Computed values

formula  symmetry  functional  result
Ba₆GaBiSb  P6̄, #174  PBEsol  volume of the unit cell 367.7 Å³; number of formula units Z 1
CaNbB₄  P6/mmm, #191  HSE06  volume of the unit cell (Z = 1) 62.15 Å³; volume per atom 10.36 Å³